{"formula": "barium ruthenium germanide BaRuGe", "sg": "P4/nmm", "xc": "r2SCAN+rVV10", "reflectance (450 nm) [%]": 37, "reflectance (550 nm) [%]": 41, "reflectance (633 nm) [%]": 41, "reflectance (650 nm) [%]": 42}
{"formula": "K3Na(SO4)2", "sg": "P-3m1", "xc": "r2SCAN + spin-orbit coupling", "valence spin splitting [meV]": 0.00, "valence spin splitting coefficient α [eV Å]": 0.00, "conduction spin splitting [meV]": 0.00, "conduction spin splitting coefficient α [eV Å]": 0.00}